Crystal	Symmetry	Theory	Remark	Result
Ca2Mg2As2O	I4/mmm	HSE06 + spin-orbit coupling	-	undoped Seebeck coefficient at 900 K in the density-of-states scattering model -909 μV/K
Ag2CdSnTe3S	Cm	r²SCAN + spin-orbit coupling	The undoped crystal's own electrons and holes change the coefficient by 10 μV/K or more up to 10¹⁸ per cm³ at 300 K, up to 10¹⁹ at 600 K and up to 10²⁰ at 900 K, and the second set's often at heavier doping and lower temperature too. Those values, of which some even have their sign reversed, hang on the gap, and on giving electrons and holes the same relaxation time. r2SCAN usually makes a gap too narrow. HSE06 gives these bands a gap of 0.57 eV	undoped Seebeck coefficient at room temperature in the density-of-states scattering model -324 μV/K; undoped Seebeck coefficient at 600 K in the density-of-states scattering model -167 μV/K; undoped Seebeck coefficient at 900 K in the density-of-states scattering model -111 μV/K
monoclinic GeAs	C2/m	r²SCAN + spin-orbit coupling	The undoped crystal's own electrons and holes change the coefficient by 10 μV/K or more up to 10¹⁹ per cm³ at 900 K, and the second set's often at heavier doping and lower temperature too. Those values hang on the gap, and on giving electrons and holes the same relaxation time. r2SCAN usually makes a gap too narrow. HSE06 gives these bands a gap of 0.93 eV	undoped Seebeck coefficient at 600 K in the density-of-states scattering model -411 μV/K; undoped Seebeck coefficient at 900 K in the density-of-states scattering model -140 μV/K
ZnP2	Pna21	r²SCAN + spin-orbit coupling	-	undoped Seebeck coefficient at 900 K in the density-of-states scattering model -463 μV/K
NbSe2Br2	C2/m	HSE06 + spin-orbit coupling	-	undoped Seebeck coefficient at 900 K in the density-of-states scattering model -504 μV/K
TiFeCoGa	F-43m	r²SCAN + spin-orbit coupling	The undoped crystal's own electrons and holes change the coefficient by 10 μV/K or more up to 10¹⁹ per cm³ at 300 K, up to 10²⁰ at 600 K and up to 10²⁰ at 900 K, and the second set's often at heavier doping and lower temperature too. Those values hang on the gap, and on giving electrons and holes the same relaxation time. HSE06 gives these bands a gap of 1.01 eV	undoped Seebeck coefficient at room temperature in the density-of-states scattering model 148 μV/K; undoped Seebeck coefficient at 600 K in the density-of-states scattering model 108 μV/K; undoped Seebeck coefficient at 900 K in the density-of-states scattering model 86 μV/K
rock-salt AgF	Fm-3m	r²SCAN + spin-orbit coupling	The undoped crystal's own electrons and holes change the coefficient by 10 μV/K or more up to 10²¹ per cm³ at 300 K, up to 10²¹ at 600 K and up to 10²¹ at 900 K, and the second set's often at heavier doping and lower temperature too. Those values hang on the overlap, and on giving electrons and holes the same relaxation time. r2SCAN can close a real gap. HSE06 gives these bands a gap of 1.31 eV	undoped Seebeck coefficient at room temperature in the density-of-states scattering model -49 μV/K; undoped Seebeck coefficient at 600 K in the density-of-states scattering model -55 μV/K; undoped Seebeck coefficient at 900 K in the density-of-states scattering model -58 μV/K
BiSbTe	Pnma	r²SCAN + spin-orbit coupling	The undoped crystal's own electrons and holes change the coefficient by 10 μV/K or more up to 10²⁰ per cm³ at 300 K, up to 10²⁰ at 600 K and up to 10²¹ at 900 K, and the second set's often at heavier doping and lower temperature too. Those values, of which some even have their sign reversed, hang on the overlap, and on giving electrons and holes the same relaxation time. r2SCAN can close a real gap. HSE06 gives these bands no gap	undoped Seebeck coefficient at room temperature in the density-of-states scattering model -5 μV/K; undoped Seebeck coefficient at 600 K in the density-of-states scattering model -17 μV/K; undoped Seebeck coefficient at 900 K in the density-of-states scattering model -24 μV/K
K2NaInAs2	Ibam	r²SCAN + spin-orbit coupling	The undoped crystal's own electrons and holes change the coefficient by 10 μV/K or more up to 10¹⁸ per cm³ at 900 K, and the second set's often at heavier doping and lower temperature too. Those values hang on the gap, and on giving electrons and holes the same relaxation time. r2SCAN usually makes a gap too narrow. HSE06 gives these bands a gap of 1.37 eV	undoped Seebeck coefficient at 900 K in the density-of-states scattering model -630 μV/K
ordered Ge0.1875Si0.8125	P1	HSE06 + spin-orbit coupling	-	undoped Seebeck coefficient at 600 K in the density-of-states scattering model 19 μV/K; undoped Seebeck coefficient at 900 K in the density-of-states scattering model 39 μV/K
ordered AgInTe1.5Se0.5	C2	HSE06 + spin-orbit coupling	-	undoped Seebeck coefficient at 600 K in the density-of-states scattering model -667 μV/K; undoped Seebeck coefficient at 900 K in the density-of-states scattering model -442 μV/K
Bi3ScSe6	P21/m	r²SCAN + spin-orbit coupling	The undoped crystal's own electrons and holes change the coefficient by 10 μV/K or more up to 10¹⁹ per cm³ at 600 K and up to 10²⁰ at 900 K, and the second set's often at heavier doping and lower temperature too. Those values, of which some even have their sign reversed, hang on the gap, and on giving electrons and holes the same relaxation time. r2SCAN usually makes a gap too narrow. HSE06 gives these bands a gap of 0.56 eV	undoped Seebeck coefficient at room temperature in the density-of-states scattering model -346 μV/K; undoped Seebeck coefficient at 600 K in the density-of-states scattering model -168 μV/K; undoped Seebeck coefficient at 900 K in the density-of-states scattering model -129 μV/K
Sr2ZnAsP	Cmc21	HSE06 + spin-orbit coupling	-	undoped Seebeck coefficient at 900 K in the density-of-states scattering model -558 μV/K
BeCdGe2P4	I-4	HSE06 + spin-orbit coupling	-	undoped Seebeck coefficient at 900 K in the density-of-states scattering model -161 μV/K
HfZrTiPd4As4	Pm	r²SCAN + spin-orbit coupling	The undoped crystal's own electrons and holes change the coefficient by 10 μV/K or more up to 10²⁰ per cm³ at 300 K, up to 10²¹ at 600 K and up to 10²¹ at 900 K, and the second set's often at heavier doping and lower temperature too. Those values hang on the overlap, and on giving electrons and holes the same relaxation time. r2SCAN can close a real gap. HSE06 gives these bands no gap	undoped Seebeck coefficient at room temperature in the density-of-states scattering model 14 μV/K; undoped Seebeck coefficient at 600 K in the density-of-states scattering model 25 μV/K; undoped Seebeck coefficient at 900 K in the density-of-states scattering model 33 μV/K
TlAgS	Pnma	HSE06 + spin-orbit coupling	-	undoped Seebeck coefficient at 600 K in the density-of-states scattering model -587 μV/K; undoped Seebeck coefficient at 900 K in the density-of-states scattering model -433 μV/K
LaOS	Cmce	r²SCAN + spin-orbit coupling	-	undoped Seebeck coefficient at 900 K in the density-of-states scattering model 720 μV/K
Ag5AsSe4	P1	r²SCAN + spin-orbit coupling	The undoped crystal's own electrons and holes change the coefficient by 10 μV/K or more up to 10¹⁸ per cm³ at 900 K, and the second set's often at heavier doping and lower temperature too. Those values hang on the gap, and on giving electrons and holes the same relaxation time. r2SCAN usually makes a gap too narrow. HSE06 gives these bands a gap of 1.52 eV	undoped Seebeck coefficient at 600 K in the density-of-states scattering model -707 μV/K; undoped Seebeck coefficient at 900 K in the density-of-states scattering model -477 μV/K
HgGa4P4Se	R3m	HSE06 + spin-orbit coupling	-	undoped Seebeck coefficient at 900 K in the density-of-states scattering model -823 μV/K
CaYCuTe2Se	Cmcm	r²SCAN + spin-orbit coupling	The undoped crystal's own electrons and holes change the coefficient by 10 μV/K or more up to 10¹⁹ per cm³ at 900 K, and the second set's often at heavier doping and lower temperature too. Those values hang on the gap, and on giving electrons and holes the same relaxation time. r2SCAN usually makes a gap too narrow. HSE06 gives these bands a gap of 1.01 eV	undoped Seebeck coefficient at 600 K in the density-of-states scattering model 84 μV/K; undoped Seebeck coefficient at 900 K in the density-of-states scattering model -33 μV/K
ordered W0.75Mo0.25Se2	P-6m2	HSE06 + spin-orbit coupling	-	undoped Seebeck coefficient at 600 K in the density-of-states scattering model 100 μV/K; undoped Seebeck coefficient at 900 K in the density-of-states scattering model 202 μV/K
SnNb3S6	P63/mcm	r²SCAN + spin-orbit coupling	The undoped crystal's own electrons and holes change the coefficient by 10 μV/K or more up to 10²¹ per cm³ at 300 K, up to 10²¹ at 600 K and up to 10²¹ at 900 K, and the second set's often at heavier doping and lower temperature too. Those values hang on the overlap, and on giving electrons and holes the same relaxation time. r2SCAN can close a real gap. HSE06 gives these bands no gap	undoped Seebeck coefficient at room temperature in the density-of-states scattering model 0 μV/K; undoped Seebeck coefficient at 600 K in the density-of-states scattering model -2 μV/K; undoped Seebeck coefficient at 900 K in the density-of-states scattering model -8 μV/K
Ag2HgGeSeS3	Cm	r²SCAN + spin-orbit coupling	The undoped crystal's own electrons and holes change the coefficient by 10 μV/K or more up to 10¹⁹ per cm³ at 600 K and up to 10²⁰ at 900 K, and the second set's often at heavier doping and lower temperature too. Those values, of which some even have their sign reversed, hang on the gap, and on giving electrons and holes the same relaxation time. r2SCAN usually makes a gap too narrow. HSE06 gives these bands a gap of 1.04 eV	undoped Seebeck coefficient at room temperature in the density-of-states scattering model -657 μV/K; undoped Seebeck coefficient at 600 K in the density-of-states scattering model -295 μV/K; undoped Seebeck coefficient at 900 K in the density-of-states scattering model -184 μV/K
half-Heusler ZrNiSn	-	HSE06 + spin-orbit coupling	-	undoped Seebeck coefficient at room temperature in the density-of-states scattering model -720 μV/K; undoped Seebeck coefficient at 600 K in the density-of-states scattering model -370 μV/K; undoped Seebeck coefficient at 900 K in the density-of-states scattering model -259 μV/K